{"compound": "Ba2TiSi2O8", "space_group": "P4bm, tetragonal", "method": "r²SCAN", "me* (∥ ab) [m₀]": 3.0}
{"compound": "Ba2MnZn2As2O2", "space_group": "I4/mmm, tetragonal", "system": "magnetic moments reversed on every other (110) plane", "method": "GGA-PBEsol", "net spin moment [Bohr magnetons per atom]": 0.0}
{"compound": "Ge3C", "space_group": "R3m, rhombohedral", "method": "GFN1-xTB (tight binding)", "lowest zone-center optical phonon frequency (negative if imaginary) [cm^-1]": 62.61}
{"compound": "RbIn2UBr8", "space_group": "P2/m", "method": "r2SCAN+rVV10", "U 5f PDOS per atom integrated over occupied states": 2.9, "mean energy of the filled uranium 5f states measured from the Fermi level [eV]": -1.16, "Br 4p PDOS per atom integrated over occupied states": 5.3, "mean energy of the filled bromine 4p states measured from the Fermi level [eV]": -3.07}
{"compound": "AgAuF6", "space_group": "R-3", "method": "r2SCAN with spin–orbit coupling", "remark": "The undoped crystal's own electrons and holes change the coefficient by 10 μV/K or more up to 10¹⁸ per cm³ at 600 K and up to 10¹⁹ at 900 K, and the second set's often at heavier doping and lower temperature too. Those values hang on the gap, and on giving electrons and holes the same relaxation time. r2SCAN usually makes a gap too narrow. HSE06 gives these bands a gap of 1.39 eV", "ratio of a-axis electrical conductivity to relaxation time at 600 K without doping [×10¹⁸ per Ω m s]": 0.017, "ratio of a-axis electrical conductivity to relaxation time at 900 K without doping [×10¹⁸ per Ω m s]": 0.36, "σcc/τ at zero doping and T = 600 K [×10¹⁸ per Ω m s]": 0.017, "σcc/τ at zero doping and T = 900 K [×10¹⁸ per Ω m s]": 0.39}
{"compound": "La2Zn4In3Ga", "space_group": "P-4m2", "method": "r²SCAN", "partial DOS of La 5d states at EF per eV and La atom": 0.57, "partial DOS of La 4f states at EF per eV and La atom": 0.087, "partial DOS of Zn 3d states at EF per eV and Zn atom": 0.010, "partial DOS of In 5s states at EF per eV and In atom": 0.027, "partial DOS of In 5p states at EF per eV and In atom": 0.31, "partial DOS of Ga 4s states at EF per eV and Ga atom": 0.047}
{"compound": "HfSn3O8", "space_group": "P2, monoclinic", "system": "F_O (site 4 of 4), 1 in every 16 substituted", "method": "HSE", "energy of substitution [eV]": 1.1}
{"compound": "TaNb6Mo2", "space_group": "C2/m, monoclinic", "method": "r²SCAN", "formation enthalpy [eV per atom]": -0.1}